First-principles data

When orthorhombic Al5Sb3Te3 [P2221] is calculated with r²SCAN+rVV10, the total spin moment per formula unit is 0.00 μB.
We ran r2SCAN on trigonal Al8CdAg [P-3m1] and found that its total spin moment is 0.00 μB per formula unit.
We ran r2SCAN on antiperovskite TlTi3C and found that its net moment is 0.00 μB per formula unit.
When orthorhombic EuHF [Pnma] is calculated with r2SCAN, the total spin moment is 7.00 μB per formula unit.
When orthorhombic MoNbO5 [Amm2] is calculated with LAK (remark: another spin order may be lower), the magnetic moment is 0.90 μB/formula unit.
When orthorhombic Al8FeMn4 [Immm] is calculated with r2SCAN, the magnetic moment is 0.00 μB/formula unit.
When tetragonal ZnPtScLu [P4/nmm] is calculated with r2SCAN, the net moment per formula unit is 0.00 μB.
We ran PBE+U on NiSb2O4 [P42/mbc] and found that its net moment is 0.00 μB per formula unit.
We ran r2SCAN on TaFeCoZn [F-43m] and found that its net magnetic moment per formula unit is 0.00 μB.
When tetragonal NiRaC2 [P4/nmm] is calculated with r²SCAN+rVV10, the net moment per formula unit is 0.00 μB.
We ran r²SCAN+rVV10 on trigonal SnTe8 [P3121] and found that its total magnetic moment is 0.00 μB/formula unit.
When tetragonal TlOsHf2 [P4/mmm] is calculated with r2SCAN, the net magnetic moment is 0.00 μB/formula unit.
When hexagonal Ni3Sc2Si [P63/mmc] is calculated with r2SCAN, the magnetic moment per formula unit is 0.00 μB.
When tetragonal Ir3Hf5Sc2 [P4/mbm] is calculated with r2SCAN, the net magnetic moment is 0.00 μB/formula unit.
When orthorhombic Bi2Ta2O [Cmmm] is calculated with r²SCAN+rVV10, the magnetic moment per formula unit is 0.00 μB.
When Co4SnS8 [F-43m] is calculated with r2SCAN, the magnetic moment is 0.00 μB per formula unit.
When PbSn3 [P-4m2] is calculated with r²SCAN+rVV10, the total magnetic moment is 0.00 μB/formula unit.
When orthorhombic Y2GeAs [Cmcm] is calculated with r2SCAN, the magnetic moment is 0.00 μB per formula unit.
We ran r²SCAN+rVV10 on monoclinic Bi2AgSe3Cl [P21/m] and found that its total spin moment per formula unit is 0.00 μB.
When tetragonal Au2Ti [I4/mmm] is calculated with PBE+D3 (remark: in its own antiferromagnetic order), the net magnetic moment is 0.00 μB/formula unit.
We ran LDA on triclinic Pt3Ni3Pd2Fe2 [P1] (remark: another spin order may be lower) and found that its total magnetic moment is 9.65 μB per formula unit.
We ran HSE06 on Ba2BiScO6 [Fm-3m] and found that its magnetic moment is 0.00 μB per formula unit.
We ran r2SCAN on tetragonal VBO4 [I-4] and found that its net magnetic moment per formula unit is 0.00 μB.
We ran PBE on tetragonal IrTi3N [I4/mcm] and found that its net magnetic moment is 0.00 μB/formula unit.
When tetragonal MnN [P4/mmm] is calculated with r2SCAN, the total magnetic moment is 0.1 μB/formula unit.
When Na2MnSnS4 [I-4] is calculated with r2SCAN, the magnetic moment is 0.00 μB/formula unit.
We ran r2SCAN on trigonal Co4Li3O8 [P-3m1] (remark: the magnetic order is undecided) and found that its magnetic moment is 0.00 μB/formula unit.
We ran r2SCAN on monoclinic NaSbO2 [Cc] and found that its net moment is 0.00 μB/formula unit.
When orthorhombic Fe2CdO4 [Imma] is calculated with MS1, the net moment per formula unit is 0.00 μB.
We ran r²SCAN+U on tetragonal Mo2WO6 [P42nm] and found that its magnetic moment per formula unit is 6.00 μB.
We ran PBE on WReSe4 [P-6m2] and found that its net magnetic moment is 0.14 μB per formula unit.
We ran r2SCAN on triclinic TaBiO5 [P-1] and found that its magnetic moment per formula unit is 0.00 μB.